Calculated properties

Calculations on BaMgPt2Ga2 in P-3m1 with DFT-r2SCAN yield an electrons per atom (filled shells, Ba 5p) of 6.0, a band centre from the Fermi level (filled shells, Ba 5p) of -13.69 eV, an electrons per atom (filled shells, Pt 5d) of 9.2, a band centre from the Fermi level (filled shells, Pt 5d) of -3.37 eV, an electrons per atom (filled shells, Ga 4s) of 1.5 and a band centre from the Fermi level (filled shells, Ga 4s) of -6.53 eV. Calculations on RbCN5O3 in P21/c with DFT-r2SCAN yield an electrons per atom (filled shells, Rb 4p) of 6.0, a band centre from the valence band top (filled shells, Rb 4p) of -9.38 eV, an electrons per atom (filled shells, C 2p) of 2.1, a band centre from the valence band top (filled shells, C 2p) of -6.50 eV, an electrons per atom (filled shells, N 2p) of 2.8 and a band centre from the valence band top (filled shells, N 2p) of -5.65 eV. Calculations on Li2BeH4 in I-42m with DFT-r2SCAN yield an electrons per atom (filled shells, H 1s) of 1.2 and a band centre from the valence band top (filled shells, H 1s) of -2.18 eV. Calculations on Te4O9 in R-3 with r²SCAN+rVV10 yield an electrons per atom (filled shells, Te 5s) of 1.2, a band centre from the valence band top (filled shells, Te 5s) of -8.11 eV, an electrons per atom (filled shells, Te 5p) of 1.7, a band centre from the valence band top (filled shells, Te 5p) of -4.54 eV, an electrons per atom (filled shells, O 2p) of 5.0 and a band centre from the valence band top (filled shells, O 2p) of -2.64 eV. With DFT-r2SCAN, we obtain for Ca2Pt2Ge in C2/c an electrons per atom (filled shells, Pt 5d) of 9.2, a band centre from the Fermi level (filled shells, Pt 5d) of -3.58 eV, an electrons per atom (filled shells, Ge 4s) of 1.6, a band centre from the Fermi level (filled shells, Ge 4s) of -8.88 eV, an electrons per atom (filled shells, Ge 4p) of 3.4 and a band centre from the Fermi level (filled shells, Ge 4p) of -3.42 eV. Calculations on ScGeSbO6 in P42nm with DFT-r2SCAN yield an electrons per atom (filled shells, Sc 3d) of 1.1, a band centre from the valence band top (filled shells, Sc 3d) of -3.18 eV, an electrons per atom (filled shells, Ge 4s) of 0.6, a band centre from the valence band top (filled shells, Ge 4s) of -8.09 eV, an electrons per atom (filled shells, Ge 4p) of 0.9 and a band centre from the valence band top (filled shells, Ge 4p) of -4.96 eV. With r²SCAN+rVV10, we obtain for C26H28Cl2CuN4O8 in P-1 an electrons per atom (filled shells, N 2p) of 3.0, a band centre from the valence band top (filled shells, N 2p) of -6.49 eV, an electrons per atom (filled shells, H 1s) of 0.6, a band centre from the valence band top (filled shells, H 1s) of -6.00 eV, an electrons per atom (filled shells, Cu 3d) of 9.3 and a band centre from the valence band top (filled shells, Cu 3d) of -2.06 eV. With DFT-r2SCAN, we obtain for Ba2GeSi3O10 in P21 an electrons per atom (filled shells, Ba 5p) of 5.9, a band centre from the valence band top (filled shells, Ba 5p) of -9.85 eV, an electrons per atom (filled shells, Ge 4s) of 0.6, a band centre from the valence band top (filled shells, Ge 4s) of -7.81 eV, an electrons per atom (filled shells, Ge 4p) of 1.0 and a band centre from the valence band top (filled shells, Ge 4p) of -4.40 eV. Calculations on CaPd4P2 in Cmmm with DFT-r2SCAN yield an electrons per atom (filled shells, Pd 4d) of 9.3, a band centre from the Fermi level (filled shells, Pd 4d) of -3.19 eV, an electrons per atom (filled shells, P 3p) of 3.7 and a band centre from the Fermi level (filled shells, P 3p) of -4.81 eV. Calculations on Cs2HgUCl6 in P21/m with r²SCAN+rVV10 yield an electrons per atom (filled shells, Cs 5p) of 6.0, a band centre from the valence band top (filled shells, Cs 5p) of -8.11 eV, an electrons per atom (filled shells, Hg 5d) of 10, a band centre from the valence band top (filled shells, Hg 5d) of -5.01 eV, an electrons per atom (filled shells, U 6d) of 2.2 and an electrons per atom (filled shells, U 5f) of 2.8. With r²SCAN+rVV10, we obtain for Y6PdTe2 in P-62m an electrons per atom (filled shells, Y 4d) of 2.1, a band centre from the Fermi level (filled shells, Y 4d) of -1.64 eV, an electrons per atom (filled shells, Pd 4d) of 9.2, a band centre from the Fermi level (filled shells, Pd 4d) of -3.66 eV, an electrons per atom (filled shells, Te 5s) of 1.6 and a band centre from the Fermi level (filled shells, Te 5s) of -12.52 eV. Calculations on AlSn4S6 in Cc with r²SCAN+rVV10 yield an electrons per atom (filled shells, Al 3p) of 1.6, an electrons per atom (filled shells, Sn 5s) of 1.7, a band centre from the Fermi level (filled shells, Sn 5s) of -6.10 eV, an electrons per atom (filled shells, Sn 5p) of 1.7, an electrons per atom (filled shells, S 3p) of 4.6 and a band centre from the Fermi level (filled shells, S 3p) of -3.44 eV. With DFT-r2SCAN, we obtain for Sc2Hf3NbN6 in C2/m an electrons per atom (filled shells, Sc 3d) of 1.6, a band centre from the Fermi level (filled shells, Sc 3d) of -4.29 eV, an electrons per atom (filled shells, Hf 5d) of 2.3, a band centre from the Fermi level (filled shells, Hf 5d) of -4.92 eV, an electrons per atom (filled shells, Nb 4d) of 3.7 and a band centre from the Fermi level (filled shells, Nb 4d) of -3.28 eV. Calculations on C2H5KN3O3PS2 in P-1 with r²SCAN+rVV10 yield an electrons per atom (filled shells, O 2p) of 4.8, a band centre from the valence band top (filled shells, O 2p) of -3.97 eV, an electrons per atom (filled shells, N 2p) of 3.9, a band centre from the valence band top (filled shells, N 2p) of -5.80 eV, an electrons per atom (filled shells, H 1s) of 0.4 and a band centre from the valence band top (filled shells, H 1s) of -7.86 eV. Calculations on Ti4CrGa3 in I4/mmm with DFT-r2SCAN yield an electrons per atom (filled shells, Ga 4p) of 2.5 and a band centre from the Fermi level (filled shells, Ga 4p) of -3.31 eV. Calculations on Ni7PdPt3 in P1 with DFT-r2SCAN yield an electrons per atom (filled shells, Ni 3d) of 8.8, a band centre from the Fermi level (filled shells, Ni 3d) of -2.15 eV, an electrons per atom (filled shells, Pd 4d) of 9.3, a band centre from the Fermi level (filled shells, Pd 4d) of -3.53 eV, an electrons per atom (filled shells, Pt 5d) of 9.0 and a band centre from the Fermi level (filled shells, Pt 5d) of -3.91 eV. With DFT-r2SCAN, we obtain for BaAg5In in I-4m2 an electrons per atom (filled shells, Ba 5p) of 6.0, a band centre from the Fermi level (filled shells, Ba 5p) of -13.77 eV, an electrons per atom (filled shells, Ag 4d) of 9.9, a band centre from the Fermi level (filled shells, Ag 4d) of -4.91 eV, an electrons per atom (filled shells, In 5s) of 1.5 and a band centre from the Fermi level (filled shells, In 5s) of -5.80 eV. Calculations on NpIn7 in Fm-3m with DFT-r2SCAN yield an electrons per atom (filled shells, In 5p) of 1.7 and a band centre from the Fermi level (filled shells, In 5p) of -3.34 eV. Calculations on TaFe4Ni15 in P4/mmm with DFT-r2SCAN yield an electrons per atom (filled shells, Ta 5d) of 4.2, a band centre from the Fermi level (filled shells, Ta 5d) of -3.80 eV, an electrons per atom (filled shells, Fe 3d) of 6.5, a band centre from the Fermi level (filled shells, Fe 3d) of -3.88 eV, an electrons per atom (filled shells, Ni 3d) of 8.8 and a band centre from the Fermi level (filled shells, Ni 3d) of -2.46 eV. Calculations on LiSr2US5 in Cmc21 with DFT-r2SCAN yield an electrons per atom (filled shells, U 6d) of 2.7, an electrons per atom (filled shells, U 5f) of 2.8, a band centre from the valence band top (filled shells, U 5f) of -0.84 eV, an electrons per atom (filled shells, S 3p) of 4.9 and a band centre from the valence band top (filled shells, S 3p) of -1.69 eV. Calculations on BaAl(BO3)F2 in P63/m with DFT-r2SCAN yield an electrons per atom (filled shells, Ba 5p) of 5.9, a band centre from the valence band top (filled shells, Ba 5p) of -9.64 eV, an electrons per atom (filled shells, Al 3p) of 0.6, a band centre from the valence band top (filled shells, Al 3p) of -3.99 eV, an electrons per atom (filled shells, B 2p) of 1.1 and a band centre from the valence band top (filled shells, B 2p) of -3.75 eV. With r²SCAN+U, we obtain for K4CeAc3O8 in R-3m an electrons per atom (filled shells, Ac 6d) of 1.1, a band centre from the valence band top (filled shells, Ac 6d) of -3.97 eV, an electrons per atom (filled shells, Ac 5f) of 0.4, a band centre from the valence band top (filled shells, Ac 5f) of -3.40 eV, an electrons per atom (filled shells, O 2p) of 4.9 and a band centre from the valence band top (filled shells, O 2p) of -3.54 eV. Calculations on In4Se3S2 in C2/m with r²SCAN+rVV10 yield an electrons per atom (filled shells, In 5s) of 1.2, a band centre from the Fermi level (filled shells, In 5s) of -5.62 eV, an electrons per atom (filled shells, In 5p) of 1.5, an electrons per atom (filled shells, Se 4p) of 4.5, a band centre from the Fermi level (filled shells, Se 4p) of -3.75 eV and an electrons per atom (filled shells, S 3p) of 4.6. Calculations on SrRh2Sn2 in P4/nmm with DFT-r2SCAN yield an electrons per atom (filled shells, Rh 4d) of 8.6, a band centre from the Fermi level (filled shells, Rh 4d) of -2.39 eV, an electrons per atom (filled shells, Sn 5s) of 1.4, a band centre from the Fermi level (filled shells, Sn 5s) of -7.83 eV, an electrons per atom (filled shells, Sn 5p) of 2.8 and a band centre from the Fermi level (filled shells, Sn 5p) of -3.07 eV.